TiVIr6 (P-6m2) | SevenNet-0 (machine-learned potential) | volume of the conventional unit cell 115.0 Å³ | number of formula units Z 1
Be1 Hg2 Te3 (P3m1) | PBEsol | volume of the unit cell 181.2 Å³ | number of formula units Z 1 | volume per atom 30.19 Å³